[r2SCAN meta-GGA] orthorhombic CaPd2PtO6 [Cmmm]: total magnetic moment = 0.00 μB per formula unit